Li₅Fe₄Si₆O₂₀ in P1, no. 1; derived from the RPA on the spins' coupling (on r2SCAN+U's orbitals); ΔE_RPA = E(FM) − E(lowest antiparallel order): 6 meV per magnetic atom